At the DFT-r2SCAN level, intermetallic RhPtCu<sub>2</sub> [P4/mmm, no. 123] shows a cell volume of 52.38 Å³ and a number of atoms in the cell of 4.
At the DFT-PBE level, GeMoSi [I4mm, no. 107] shows a cell volume (Z = 2) of 86.83 Å³ and a volume per atom of 14.47 Å³.
According to MACE-MPA-0 (machine-learned potential), CaGe<sub>8</sub>Mg<sub>3</sub>O<sub>20</sub> [Pm, no. 6] has a cell volume (32 atoms) of 341.5 Å³.
At the DFT-r2SCAN level, intermetallic CsMgBi [P4/nmm, no. 129] shows a cell volume (6 atoms) of 232.1 Å³.
At the DFT-r2SCAN level, LuCoGe3 [Cmmm] shows a cell volume (Z = 4) of 346.0 Å³ and a volume per atom of 17.30 Å³.
According to MACE-MPA-0 (machine-learned potential), Sn3GeSe4 [P2/c] has a cell volume (16 atoms) of 421.7 Å³.
According to vdW-DF-C09, trigonal BaSi<sub>2</sub> [P-3m1, no. 164] has a cell volume (Z = 1) of 75.20 Å³ and a volume per atom of 25.07 Å³.
At the DFT-HSE06 level, SeTe<sub>5</sub>Y<sub>4</sub> [C2/m, no. 12] shows a cell volume of 679.0 Å³ and a number of atoms in the cell of 20.